First-principles data

formula & space group & case & method & remark & result \\
\hline
Nb3Zn2 & I4/mmm & in the unit cell of Nb3Au2 & r²SCAN+SOC & - & density of states within about 0.2 eV of the Fermi level 0.764 states/eV per atom \\
Ti2CoIn & F-43m & - & WC & - & magnetic moment 0.50 μB/atom \\
GaFe & Pm-3m & - & PET-OMat-S (machine-learned potential) & - & formation energy -0.04 eV/atom \\
Ni4Zn3Al & I4/mmm & - & WC & - & density of states within about 0.2 eV of the Fermi level 0.384 states/eV per atom \\
LaCo14B2 & I4/mmm & double counting: fixed, bands: pbesol, kelvin: 600 & PBEsol+DMFT at 600 K with a fixed double counting & - & magnetic ions' share of the states at the poorer edge of the gap by DMFT, taken as 0 if there is no gap or a wide band sets it 0.00 % \\
SrPtP2O7 & Imma & - & r²SCAN shifted to the HSE06 gap & - & refractive index at long wavelengths 1.81; electronic permittivity 3.27; refractive index at 589 nm 1.85; birefringence at long wavelengths 0.124; birefringence at 589 nm 0.167; onset of direct absorption at 1 per μm 4.40 eV \\
K2MgH4(001) [I4/mmm]/La2O3(0001) [P-3m1] interface & - & - & r²SCAN+rVV10 with HSE06 band edges & - & valence offset (film less substrate) 1.48 eV; conduction offset (film less substrate) 0.811 eV \\
VZn3Ga3 & R-3m & neutral Zn_V defect, 28-atom supercell, referenced to the pure elements & MS-B86bl & doubtful: it includes the strain energy of another functional's geometry & formation energy 2.57 eV \\
Y2CoAl8 & P4/mmm & - & r2SCAN & - & nearest neighbours (Co–Al) 2.46 Å; nearest neighbours (Al–Al) 2.56 Å; nearest neighbours (Y–Al) 2.97 Å \\
junction between Al0.3125Ga0.6875N and In0.0625Al0.9375N on a (0001) GaN substrate & - & - & HSE06 + spin-orbit coupling & - & electron barrier from the first layer into the second 0.614 eV; computed first layer's gap 3.795 eV; computed second layer's gap 4.718 eV \\
ordered Cs0.5Rb0.5In0.5Ga0.5O2 & I-4 & P = 3 GPa & r2SCAN & - & lattice constant a 6.030 Å; lattice constant c 7.816 Å; density 5.456 g/cm³; mean distance to the nearest neighbour 2.134 Å; shortest distance from Cs to its first shell of neighbours 2.879 Å; longest distance from Cs to its first shell of neighbours 2.879 Å \\
GeC (germanium carbide) & P2/m & ultrathin sheet, layer number N = 1 & HISS & - & computed band gap 0.81 eV \\
Ca3Al2Ge3 & Cmcm & - & r2SCAN & - & mean Bader charge (Ca) 1.35 e; mean Bader charge (Al) 1.36 e; mean Bader charge (Ge) -2.26 e \\
Fe5Co6In & Immm & +0.8% biaxial strain parallel to (001) & HISS & - & magnetic moment 2.10 μB/atom \\
Mg2Ga2Te2S3 & P-3m1 & temperature: 300 K & r²SCAN+rVV10 & - & median speed (heat carriers along the best direction) 1.9 km/s; median lifetime (heat carriers along the best direction) 15 ps \\
a-Ge11As18Sb15Se56 & - & - & r²SCAN+rVV10 & a learned potential made the glass & density 4.682 g/cm³; Young's modulus 18.238 GPa; mean coordination 2.557; mean bond length 2.492 Å; formation energy -0.134 eV/atom \\